Calculated properties

- I4/mmm WSi2(101) on Cmme Pb2OClF(001), fit 4: r2SCAN+rVV10 (remark: this method failed a lab check: work of separation) work of separation 0.660 J/m²
- AuSn4 (010)/monoclinic ZrO2 (11-1) interface: r2SCAN+rVV10 (remark: this method failed a lab check: work of separation) work of separation 0.570 J/m²